Crystal, Symmetry, Functional, Unit cell volume [Å³], Number of formula units Z
Al1 Ca3 Sb4 Sc1, "C2, #5", r2SCAN meta-GGA, 1122, 4